{"formula": "Ti2MnFe3Si2", "sg": "R3m", "xc": "r2SCAN meta-GGA", "theoretical VBM–CBM gap [eV]": 0.00}
{"formula": "AgV2Br8", "sg": "C2/m", "xc": "r2SCAN+U+rVV10", "theoretical VBM–CBM gap [eV]": 0.00}
{"formula": "ZnZrN2", "sg": "R-3m", "xc": "r2SCANh", "theoretical VBM–CBM gap [eV]": 2.33}
{"formula": "Nb4TeS", "sg": "Imma", "xc": "DFT-LDA", "theoretical VBM–CBM gap [eV]": 0.00}
{"formula": "CaMgTl2BrCl5", "sg": "P1", "case": "at a pressure of 4 GPa", "xc": "GAM", "theoretical VBM–CBM gap [eV]": 3.62}
{"formula": "Pb2SnGeTe4", "sg": "R3m", "xc": "HSE06 hybrid DFT", "theoretical VBM–CBM gap [eV]": 0.88}
{"formula": "Ca2HfWO6", "sg": "P2_1/c", "xc": "HSE06 hybrid DFT", "theoretical VBM–CBM gap [eV]": 1.48}
{"formula": "RbTlMgBr6", "sg": "P312", "xc": "r2SCAN+rVV10", "theoretical VBM–CBM gap [eV]": 2.04}
{"formula": "AgFeO3", "sg": "R-3", "xc": "HSE06 hybrid DFT", "theoretical VBM–CBM gap [eV]": 0.41}
{"formula": "RbTl2MoBr8", "sg": "P2/m", "xc": "HSE06 hybrid DFT", "theoretical VBM–CBM gap [eV]": 0.49}
{"formula": "Na3Cr2PaTe6", "sg": "C2/m", "xc": "r2SCAN+rVV10", "theoretical VBM–CBM gap [eV]": 0.00}
{"formula": "NiPd2CuSn4", "sg": "C2/m", "case": "under uniaxial strain of -2.4% in the [001] direction", "xc": "HSE06 hybrid DFT", "theoretical VBM–CBM gap [eV]": 0.00}